Task: estimate the G0W0@r2SCAN result for Y2LaC6 [#12].
Answer: inelastic lifetime τ of 2 eV electrons in the G0W0 approximation 6.1 fs, inelastic mean free path (IMFP) of 2 eV electrons from G₀W₀ 2.9 nm, inelastic mean free path (IMFP) of 5 eV electrons from G₀W₀ 0.8 nm, G0W0 hole lifetime at 2 eV 3.1 fs and hole IMFP at 2 eV (G0W0) 2.1 nm

Task: estimate the G0W0@r2SCAN result for Cu4CaAs2 [#166].
Answer: inelastic lifetime τ of 2 eV electrons in the G0W0 approximation 12.7 fs, inelastic mean free path (IMFP) of 2 eV electrons from G₀W₀ 6.3 nm, inelastic mean free path (IMFP) of 5 eV electrons from G₀W₀ 1.8 nm, G0W0 hole lifetime at 2 eV 9.7 fs and hole IMFP at 2 eV (G0W0) 2.29 nm

Q: What does G0W0@r2SCAN give for A15 SnMo3?
A: The inelastic lifetime τ of 2 eV electrons in the G0W0 approximation is 7.2 fs, the inelastic mean free path (IMFP) of 2 eV electrons from G₀W₀ is 2.3 nm, the inelastic mean free path (IMFP) of 5 eV electrons from G₀W₀ is 0.88 nm, the G0W0 hole lifetime at 2 eV is 11.3 fs and the hole IMFP at 2 eV (G0W0) is 3.0 nm.